Simulation summary

manganese aluminum fluoride MnAlF5 in C2/c / r²SCAN+U / stiffness matrix element C11 231 GPa / stiffness matrix element C12 21.3 GPa / stiffness matrix element C13 78.8 GPa / stiffness matrix element C22 111 GPa / stiffness matrix element C23 39.0 GPa / stiffness matrix element C33 161 GPa